Simulation summary

FeCoAs$_4$ (P2/m) was studied in DFT (r2SCAN), where its density equals 7.49 g/cm³, its energy above competing phases equals 18 meV/atom, its cohesive energy equals 3.69 eV/atom and its states at Fermi level equals 0.119 per eV per atom.